Computed values

r²SCAN+U predicts that Fe2H3P3O9 (No. 176) has a number of electrons in occupied 3d states per Fe atom of 5.6, a VBM-referenced center of mass of the occupied Fe 3d partial DOS of -5.49 eV, a number of electrons in occupied 1s states per H atom of 1.0, a VBM-referenced center of mass of the occupied H 1s partial DOS of -3.56 eV, a number of electrons in occupied 3p states per P atom of 1.4 and a VBM-referenced center of mass of the occupied P 3p partial DOS of -5.08 eV.
PET-OMat-S (machine-learned potential) gives ZnCuMgAu (No. 216) a lowest zone-center optical phonon frequency (negative if imaginary) of 122.2 cm-1.
r²SCAN predicts that Al3PtNi2 (No. 123) has a volume-normalised absorption cross-section of a small spherical particle in water over 400–700 nm of 21 μm²/μm³ and a volume-normalised absorption cross-section of a small spherical particle in water over 700–1350 nm of 7.9 μm²/μm³.
r²SCAN+rVV10 predicts that TlCuSbTe3 (P21/m) has a zz component of the Sb electric-field-gradient tensor in its principal axis system of 2.54 ×10²¹ V/m², a ηQ(Sb) of 0.25, a Sb NQCC (absolute value) of 33.4 MHz and a highest ν_NQR(Sb) of 9.90 MHz.
r²SCAN+U predicts that MoGaO3 (No. 15) has a net spin moment of 0.00 μB/atom.
r²SCAN+U predicts that LaTiP2O8 (No. 5) (absolute temperature 300 K) has an a-axis lattice thermal conductivity of 2.4 W m-1 K-1, a κ_lat (b axis) of 3.5 W m-1 K-1 and a lattice part of the thermal conductivity along c of 2.8 W m-1 K-1.
HSE06+D3 gives Br2ICl (No. 12) (under biaxial strain of +1.5% in the (001) plane) a lowest zone-center optical phonon frequency (negative if imaginary) of -83.12 cm-1.
HSE06 + SOC predicts that holes in SrVAsO6 (P-31c) (remark: The holes are so heavy that they may hop rather than move in bands, which the calculation assumes) has a maximum power factor per unit relaxation time (PF/τ) at 300 K of 20 ×10¹⁰ W/(m K² s), a maximum power factor per unit relaxation time (PF/τ) at 600 K of 24 ×10¹⁰ W/(m K² s) and a maximum power factor per unit relaxation time (PF/τ) at 900 K of 25 ×10¹⁰ W/(m K² s).
r²SCAN predicts that BiRuAs (No. 14) has a N(EF) including spin-orbit coupling of 0.49 per eV per atom.
PET-OMat, harmonic, on a structure that the potential relaxed and DFT didn't gives ScCo2Pt (P4mm) a MLIP-predicted lowest ω_opt(Γ) (< 0 if imaginary) of 9 cm-1, a maximum phonon frequency at Γ from a machine-learned interatomic potential (no NAC) of 310 cm-1, a minimum phonon frequency over cell-doubling q-points with a machine-learned interatomic potential (negative values denote imaginary frequencies) of -23 cm-1, a frequency of the most unstable phonon mode with a machine-learned interatomic potential (negative, or 0 if all modes are stable) of -23 cm-1 and a highest phonon wavenumber calculated with a machine-learning force field of 310 cm-1.
HSE06 predicts that beta-Y2Si2O7 (No. 12) has a computed E_gap of 6.60 eV.
r²SCAN predicts that elpasolite-type K2NaGaF6 (Fm-3m) has an energy above the convex hull of 0.0 meV atom⁻¹, an atomisation energy per atom of 4.18 eV per atom and a mass density of 3.42 g/cm^3.
HSE06 + SOC predicts that hole transport in Ta2SrBa3O9 (No. 164) has a thermopower at 900 K for a doping level of 1e+18 cm⁻³ of 853 μV/K, a thermopower at 900 K for a doping level of 1e+19 cm⁻³ of 655 μV/K, a thermopower at 900 K for a doping level of 1e+20 cm⁻³ of 456 μV/K and a thermopower at 900 K for a doping level of 1e+21 cm⁻³ of 258 μV/K.
r²SCAN gives Ni2Co7Y3 (No. 166) (remark: doubtful; without LO-TO splitting) a highest Γ-point phonon frequency of 281 cm-1.
r²SCAN gives Pd3As(101) (No. 82) (As-terminated, with Pd and Pd beneath) an electron work function of 4.86 eV.
r²SCAN gives Ca3TeO6 (No. 14) (absolute temperature 600 K) a median free path of the heat carriers of 10 nm, a median velocity of the phonons responsible for heat conduction of 3.5 km/s and a median relaxation time τ of the heat carriers of 2.3 ps.